We ran r²SCAN on AuRbH4 in C2/c, no. 15 and found that its vibrational entropy (50 K) is 37.8 J/(mol K), its vibrational entropy (100 K) is 70.8 J/(mol K), its vibrational entropy (200 K) is 114.0 J/(mol K), its vibrational entropy (298 K) is 144.0 J/(mol K), its vibrational entropy (600 K) is 211.2 J/(mol K) and its vibrational entropy (1000 K) is 272.4 J/(mol K).
We ran r²SCAN on Na6CoS4 in P63mc and found that its vibrational entropy (50 K) is 30 J/(mol K), its vibrational entropy (100 K) is 111 J/(mol K), its vibrational entropy (200 K) is 254 J/(mol K), its vibrational entropy (298 K) is 353 J/(mol K), its vibrational entropy (600 K) is 538 J/(mol K) and its vibrational entropy (1000 K) is 676 J/(mol K).
We ran r²SCAN+rVV10 on Ba3Te2S in P-3m1, no. 164 and found that its vibrational entropy (50 K) is 51.0 J/(mol K), its vibrational entropy (100 K) is 124.8 J/(mol K), its vibrational entropy (200 K) is 219.6 J/(mol K), its vibrational entropy (298 K) is 277.2 J/(mol K), its vibrational entropy (600 K) is 381.0 J/(mol K) and its vibrational entropy (1000 K) is 457.2 J/(mol K).
We ran r²SCAN+U on W2FeYO8 in P-1, no. 2 and found that its vibrational entropy (50 K) is 18 J/(mol K), its vibrational entropy (100 K) is 65 J/(mol K), its vibrational entropy (200 K) is 161 J/(mol K), its vibrational entropy (298 K) is 242 J/(mol K), its vibrational entropy (600 K) is 420 J/(mol K) and its vibrational entropy (1000 K) is 565 J/(mol K).
When Cd2BaP2 in P-3m1, no. 164 is calculated with r²SCAN+rVV10, the vibrational entropy (50 K) is 27.0 J/(mol K), the vibrational entropy (100 K) is 73.0 J/(mol K), the vibrational entropy (200 K) is 142.0 J/(mol K), the vibrational entropy (298 K) is 188.0 J/(mol K), the vibrational entropy (600 K) is 272.5 J/(mol K) and the vibrational entropy (1000 K) is 335.5 J/(mol K).
When D8₈ Mn5Si3 is calculated with r²SCAN, the vibrational entropy (50 K) is 8.0 J/(mol K), the vibrational entropy (100 K) is 43.2 J/(mol K), the vibrational entropy (200 K) is 125.6 J/(mol K), the vibrational entropy (298 K) is 191.2 J/(mol K), the vibrational entropy (600 K) is 320.8 J/(mol K) and the vibrational entropy (1000 K) is 420.0 J/(mol K). Experiment gives Mn5Si3 (P63/mcm) a standard entropy of 238.5 J/(mol K) (hexagonal, 298 K).
We ran r²SCAN on SnZnCu2SeS3 in P1, no. 1 and found that its vibrational entropy (50 K) is 34.4 J/(mol K), its vibrational entropy (100 K) is 95.2 J/(mol K), its vibrational entropy (200 K) is 196.0 J/(mol K), its vibrational entropy (298 K) is 267.2 J/(mol K), its vibrational entropy (600 K) is 400.8 J/(mol K) and its vibrational entropy (1000 K) is 500.8 J/(mol K).
We ran r²SCAN on Nd2O2S in P-3m1, no. 164 and found that its vibrational entropy (50 K) is 9.0 J/(mol K), its vibrational entropy (100 K) is 34.0 J/(mol K), its vibrational entropy (200 K) is 85.5 J/(mol K), its vibrational entropy (298 K) is 125.5 J/(mol K), its vibrational entropy (600 K) is 206.0 J/(mol K) and its vibrational entropy (1000 K) is 268.0 J/(mol K).
We ran r²SCAN on TiHfSi2O8 in I-4m2, no. 119 and found that its vibrational entropy (50 K) is 5 J/(mol K), its vibrational entropy (100 K) is 31 J/(mol K), its vibrational entropy (200 K) is 104 J/(mol K), its vibrational entropy (298 K) is 174 J/(mol K), its vibrational entropy (600 K) is 337 J/(mol K) and its vibrational entropy (1000 K) is 478 J/(mol K).
We ran r²SCAN on CuCaO2 in P4/mmm, no. 123 and found that its vibrational entropy (50 K) is 3.2 J/(mol K), its vibrational entropy (100 K) is 18.8 J/(mol K), its vibrational entropy (200 K) is 56.0 J/(mol K), its vibrational entropy (298 K) is 86.4 J/(mol K), its vibrational entropy (600 K) is 149.6 J/(mol K) and its vibrational entropy (1000 K) is 198.8 J/(mol K).
When davidlloydite (Zn3(AsO4)2·4H2O) is calculated with r²SCAN, the vibrational entropy (50 K) is 30 J/(mol K), the vibrational entropy (100 K) is 105 J/(mol K), the vibrational entropy (200 K) is 260 J/(mol K), the vibrational entropy (298 K) is 392 J/(mol K), the vibrational entropy (600 K) is 692 J/(mol K) and the vibrational entropy (1000 K) is 952 J/(mol K).
We ran r²SCAN+U on CaNiP2O7 in P-1 and found that its vibrational entropy (50 K) is 10 J/(mol K), its vibrational entropy (100 K) is 41 J/(mol K), its vibrational entropy (200 K) is 114 J/(mol K), its vibrational entropy (298 K) is 178 J/(mol K), its vibrational entropy (600 K) is 327 J/(mol K) and its vibrational entropy (1000 K) is 453 J/(mol K).
When HgCuSeCl in Pbam, no. 55 is calculated with r²SCAN, the vibrational entropy (50 K) is 38.8 J/(mol K), the vibrational entropy (100 K) is 82.0 J/(mol K), the vibrational entropy (200 K) is 140.8 J/(mol K), the vibrational entropy (298 K) is 178.4 J/(mol K), the vibrational entropy (600 K) is 246.4 J/(mol K) and the vibrational entropy (1000 K) is 297.2 J/(mol K).
We ran r²SCAN on GaNa3S3 in P2_1/c, no. 14 and found that its vibrational entropy (50 K) is 27.3 J/(mol K), its vibrational entropy (100 K) is 81.9 J/(mol K), its vibrational entropy (200 K) is 172.9 J/(mol K), its vibrational entropy (298 K) is 235.2 J/(mol K), its vibrational entropy (600 K) is 352.1 J/(mol K) and its vibrational entropy (1000 K) is 440.3 J/(mol K).
When Rb2As3 in Fmmm is calculated with r²SCAN+rVV10, the vibrational entropy (50 K) is 51.0 J/(mol K), the vibrational entropy (100 K) is 109.5 J/(mol K), the vibrational entropy (200 K) is 185.0 J/(mol K), the vibrational entropy (298 K) is 232.0 J/(mol K), the vibrational entropy (600 K) is 318.0 J/(mol K) and the vibrational entropy (1000 K) is 381.0 J/(mol K).
When Ba2NdMoO6 in P-1 is calculated with r²SCAN+U, the vibrational entropy (50 K) is 30 J/(mol K), the vibrational entropy (100 K) is 90 J/(mol K), the vibrational entropy (200 K) is 194 J/(mol K), the vibrational entropy (298 K) is 273 J/(mol K), the vibrational entropy (600 K) is 431 J/(mol K) and the vibrational entropy (1000 K) is 554 J/(mol K).
When Hg3AsS4Cl in P6_3mc, no. 186 is calculated with r²SCAN+rVV10, the vibrational entropy (50 K) is 80.1 J/(mol K), the vibrational entropy (100 K) is 161.1 J/(mol K), the vibrational entropy (200 K) is 279.9 J/(mol K), the vibrational entropy (298 K) is 360.0 J/(mol K), the vibrational entropy (600 K) is 511.2 J/(mol K) and the vibrational entropy (1000 K) is 624.6 J/(mol K).
We ran r²SCAN on Zn(IO3)2 in P21 and found that its vibrational entropy (50 K) is 23.4 J/(mol K), its vibrational entropy (100 K) is 69.3 J/(mol K), its vibrational entropy (200 K) is 152.1 J/(mol K), its vibrational entropy (298 K) is 216.9 J/(mol K), its vibrational entropy (600 K) is 351.9 J/(mol K) and its vibrational entropy (1000 K) is 461.7 J/(mol K).
When ZnAgF5 in P-1, no. 2 is calculated with r²SCAN, the vibrational entropy (50 K) is 24.5 J/(mol K), the vibrational entropy (100 K) is 65.8 J/(mol K), the vibrational entropy (200 K) is 138.6 J/(mol K), the vibrational entropy (298 K) is 194.6 J/(mol K), the vibrational entropy (600 K) is 306.6 J/(mol K) and the vibrational entropy (1000 K) is 393.4 J/(mol K).
When CuMg5O6 in C2/m is calculated with r²SCAN, the vibrational entropy (50 K) is 2 J/(mol K), the vibrational entropy (100 K) is 24 J/(mol K), the vibrational entropy (200 K) is 102 J/(mol K), the vibrational entropy (298 K) is 181 J/(mol K), the vibrational entropy (600 K) is 361 J/(mol K) and the vibrational entropy (1000 K) is 506 J/(mol K).
We ran r²SCAN on monoclinic SiP2O7 and found that its vibrational entropy (50 K) is 3 J/(mol K), its vibrational entropy (100 K) is 19 J/(mol K), its vibrational entropy (200 K) is 65 J/(mol K), its vibrational entropy (298 K) is 113 J/(mol K), its vibrational entropy (600 K) is 237 J/(mol K) and its vibrational entropy (1000 K) is 349 J/(mol K).
When Mo2C in P-3m1, no. 164 is calculated with r²SCAN, the vibrational entropy (50 K) is 2.4 J/(mol K), the vibrational entropy (100 K) is 15.0 J/(mol K), the vibrational entropy (200 K) is 42.0 J/(mol K), the vibrational entropy (298 K) is 63.9 J/(mol K), the vibrational entropy (600 K) is 109.5 J/(mol K) and the vibrational entropy (1000 K) is 146.1 J/(mol K). As measured, Mo2C (orthorhombic, Pbcn) has a standard entropy of 65.8 J/(mol K) (298 K).
We ran r²SCAN on In3Rh in P4_2/mnm, no. 136 and found that its vibrational entropy (50 K) is 33.6 J/(mol K), its vibrational entropy (100 K) is 77.6 J/(mol K), its vibrational entropy (200 K) is 137.6 J/(mol K), its vibrational entropy (298 K) is 175.6 J/(mol K), its vibrational entropy (600 K) is 244.0 J/(mol K) and its vibrational entropy (1000 K) is 294.8 J/(mol K).
We ran r²SCAN+rVV10 on C8H10N4O2 in P2_1/c, no. 14 and found that its vibrational entropy (50 K) is 22 J/(mol K), its vibrational entropy (100 K) is 62 J/(mol K), its vibrational entropy (200 K) is 144 J/(mol K), its vibrational entropy (298 K) is 218 J/(mol K), its vibrational entropy (600 K) is 425 J/(mol K) and its vibrational entropy (1000 K) is 638 J/(mol K).
When ZrAsO4F in C2/m, no. 12 is calculated with r²SCAN, the vibrational entropy (50 K) is 7.0 J/(mol K), the vibrational entropy (100 K) is 30.8 J/(mol K), the vibrational entropy (200 K) is 85.4 J/(mol K), the vibrational entropy (298 K) is 132.3 J/(mol K), the vibrational entropy (600 K) is 233.8 J/(mol K) and the vibrational entropy (1000 K) is 317.1 J/(mol K).
When K2B6H6 in Fm-3m is calculated with r²SCAN, the vibrational entropy (50 K) is 22 J/(mol K), the vibrational entropy (100 K) is 67 J/(mol K), the vibrational entropy (200 K) is 136 J/(mol K), the vibrational entropy (298 K) is 192 J/(mol K), the vibrational entropy (600 K) is 337 J/(mol K) and the vibrational entropy (1000 K) is 477 J/(mol K).
We ran r²SCAN on FeSi-type OsSi in P213 and found that its vibrational entropy (50 K) is 3.6 J/(mol K), its vibrational entropy (100 K) is 13.6 J/(mol K), its vibrational entropy (200 K) is 34.0 J/(mol K), its vibrational entropy (298 K) is 50.0 J/(mol K), its vibrational entropy (600 K) is 82.2 J/(mol K) and its vibrational entropy (1000 K) is 107.0 J/(mol K).
We ran r²SCAN+rVV10 on Bi4PbTe7 in P-3m1, no. 164 and found that its vibrational entropy (50 K) is 136 J/(mol K), its vibrational entropy (100 K) is 299 J/(mol K), its vibrational entropy (200 K) is 492 J/(mol K), its vibrational entropy (298 K) is 610 J/(mol K), its vibrational entropy (600 K) is 817 J/(mol K) and its vibrational entropy (1000 K) is 970 J/(mol K). Measurements on it find a standard entropy of 655 J/(mol K) (298 K).
When CuAlSiSe4 in I-4 is calculated with r²SCAN, the vibrational entropy (50 K) is 28.7 J/(mol K), the vibrational entropy (100 K) is 81.2 J/(mol K), the vibrational entropy (200 K) is 166.6 J/(mol K), the vibrational entropy (298 K) is 226.8 J/(mol K), the vibrational entropy (600 K) is 342.3 J/(mol K) and the vibrational entropy (1000 K) is 429.8 J/(mol K).
When GdKP4O12 in C2/c, no. 15 is calculated with r²SCAN, the vibrational entropy (50 K) is 31 J/(mol K), the vibrational entropy (100 K) is 92 J/(mol K), the vibrational entropy (200 K) is 214 J/(mol K), the vibrational entropy (298 K) is 319 J/(mol K), the vibrational entropy (600 K) is 554 J/(mol K) and the vibrational entropy (1000 K) is 761 J/(mol K).
When HoTeO3Cl in Pnma, no. 62 is calculated with r²SCAN, the vibrational entropy (50 K) is 22.2 J/(mol K), the vibrational entropy (100 K) is 60.6 J/(mol K), the vibrational entropy (200 K) is 123.0 J/(mol K), the vibrational entropy (298 K) is 168.6 J/(mol K), the vibrational entropy (600 K) is 261.6 J/(mol K) and the vibrational entropy (1000 K) is 334.8 J/(mol K).
We ran r²SCAN on Ga2LiKCs4F12 in R-3m, no. 166 and found that its vibrational entropy (50 K) is 96 J/(mol K), its vibrational entropy (100 K) is 238 J/(mol K), its vibrational entropy (200 K) is 466 J/(mol K), its vibrational entropy (298 K) is 632 J/(mol K), its vibrational entropy (600 K) is 958 J/(mol K) and its vibrational entropy (1000 K) is 1208 J/(mol K).